Computed values

According to r2SCAN meta-GGA, Ba2Ru3Ga8 (space group Cmmm) has a volumetric mass density of 6.70 g/cc, a crystal binding energy relative to isolated atoms of 3.92 eV atom⁻¹ and a density of states at the Fermi level of 0.466 per eV per atom. According to r2SCAN+rVV10, AgTaWO6 (space group Ima2) has a volumetric mass density of 6.85 g/cc, a formation energy ΔEcp relative to the most competing phases of 63 meV per atom and a crystal binding energy relative to isolated atoms of 6.32 eV atom⁻¹. At the r2SCAN+U level, Mn(SO₄)F (space group C2/c) shows a volumetric mass density of 3.41 g/cc. At the r2SCAN meta-GGA level, the Nb-V-W compound Nb₆VW (space group Amm2) shows a volumetric mass density of 9.51 g/cc.